1. a-B8C46N30Si16 (2.898 g/cc): r2SCAN+rVV10 (remark: a learned potential made the glass; the alloy has partly unmixed) 300 K min. thermal conductivity (Cahill-Pohl) 1.8 W/m·K, Cahill–Pohl κ_min in the high-temperature limit 3.2 W/m·K, longitudinal speed of sound 11.6 km s⁻¹, shear sound velocity 6.47 km s⁻¹
2. ordered GeTe0.5Se0.5 in #160: r2SCAN+rVV10 percentage lattice strain Δa/a at 1% volume dilatation 0.12, percentage change in lattice constant c for a volume change of 1% 0.77